{"compound": "cubic Ga1 Nb6 W1", "space_group": "Pm-3, cubic", "method": "r2SCAN", "remark": "metallic, and in good metals electrons carry most of the heat", "bulk over shear modulus": 2.52, "longitudinal sound speed [km/s]": 5.49, "transverse sound speed [km/s]": 2.80, "mean sound speed [km/s]": 3.14, "Debye temperature [K]": 360, "minimum lattice thermal conductivity [W/(m K)]": 0.92}
{"compound": "tetragonal Ga2 Ru1 V5", "space_group": "P-4m2, tetragonal", "method": "r2SCAN", "remark": "metallic, and in good metals electrons carry most of the heat", "bulk over shear modulus": 2.27, "longitudinal sound speed [km/s]": 6.45, "transverse sound speed [km/s]": 3.40, "mean sound speed [km/s]": 3.80, "Debye temperature [K]": 477, "minimum lattice thermal conductivity [W/(m K)]": 1.3}
{"compound": "Ca2MgScSe4", "space_group": "P2/m", "method": "r2SCAN", "remark": "metallic, and in good metals electrons carry most of the heat", "bulk over shear modulus": 1.53, "longitudinal sound speed [km/s]": 5.29, "transverse sound speed [km/s]": 3.12, "mean sound speed [km/s]": 3.46, "Debye temperature [K]": 362, "minimum lattice thermal conductivity [W/(m K)]": 0.79}
{"compound": "AgTiS2", "space_group": "P63/mmc", "method": "r2SCAN", "remark": "metallic, and in good metals electrons carry most of the heat", "bulk over shear modulus": 3.06, "longitudinal sound speed [km/s]": 4.86, "transverse sound speed [km/s]": 2.32, "mean sound speed [km/s]": 2.60, "Debye temperature [K]": 289, "minimum lattice thermal conductivity [W/(m K)]": 0.74}